Simulation summary

At the DFT-r2SCAN level, Ga2Pt4Sr3 in No. 12 shows an energy above hull of 46 meV/atom, a cohesive energy of 4.65 eV/atom, a states at Fermi level of 0.34 per eV per atom, an unenhanced Sommerfeld coefficient of 7.29 mJ/(mol K²), a density of 9.64 g/cm³ and a formation energy with spin-orbit coupling of -0.855 eV/atom.